[PET-OMat-S (machine-learned potential)] Cu2AuPdLu4 (Pm, no. 6): volume = 21.0 Å³ per atom
[optB88-vdW] BiSbIn2O6 (Pmn21), +1% uniaxial strain along [001]: volume = 14.3 Å³ per atom
[r2SCAN+rVV10] GaFrSeS (P-1, no. 2): volume = 32.8 Å³ per atom
[DFT-r2SCAN] AlAgMg (Cmcm, no. 63): volume = 18.5 Å³ per atom
[DFT-r2SCAN] ordered In0.5Al0.5F3 (P-31c, no. 163): volume = 12.0 Å³ per atom
[PET-OMat-S (machine-learned potential)] PdPtZr3Hf3 (R3, no. 146): volume = 20.2 Å³ per atom
[DFT-PBEsol] ordered Sr1.5Ca0.5CuSb (P-4m2, no. 115): volume = 27.8 Å³ per atom
[DFT-HSE06] Ti6LaO12 (C2/m, no. 12): volume = 11.6 Å³ per atom
[WC] RbCrSe2 (R-3m): volume = 23.9 Å³ per atom
[r2SCAN+rVV10] InZnAsTe (R3m, no. 160): volume = 28.2 Å³ per atom
[DFT-r2SCAN] AuMg4Y5 (P4/mmm, no. 123): volume = 26.6 Å³ per atom
[PET-OMAD-S (machine-learned potential)] PbCdAg2Se2Te2 (Fmm2, no. 42): volume = 30.8 Å³ per atom